crystal, symmetry, functional, result
CuNiHf4P2, "Pm, no. 6", DFT (r2SCAN), bulk modulus B0 171 GPa
TiAlO3, "P1, no. 1", r²SCAN+U, cv at 298 K 0.709 J/(g K)